trigonal O6 Si2 Ti1 (P-31m, No. 162)
functional: WC
volume: 9 Å³ per atom

orthorhombic Ba2CaS3 (barium calcium sulfide) (Immm, No. 71)
functional: DFT-r2SCAN
formation energy: -2.4 eV per atom

Ce4Mn4SiGe3 (I4mm), at 5 GPa
functional: MACE-MPA-0 (machine-learned potential)
remark: without LO-TO splitting
highest zone-center phonon: 331 cm⁻¹

monoclinic LiSO3F (lithium fluorosulfonate) (C2/m, No. 12)
functional: r²SCAN+rVV10
mean Bader charge (Li): 0.92 e
mean Bader charge (S): 4.11 e
mean Bader charge (O): -1.43 e
mean Bader charge (F): -0.74 e

orthorhombic Ca3MgTe4 (calcium magnesium telluride) (Cmmm, No. 65)
functional: r²SCAN+rVV10
elastic constant (C44): 22.6 GPa
elastic constant (C55): 37.3 GPa
elastic constant (C66): 22.7 GPa

Ta2VO6 (P-31m)
functional: HSE12s
largest spin moment on one atom: 2.685 μB

Cd2SeS (P3m1)
functional: DFT-HSE06
calculated least direct gap: 1.70 eV

L11 NiCu (R-3m)
functional: DFT-r2SCAN
mean Bader charge (Ni): -0.05 e
mean Bader charge (Cu): 0.05 e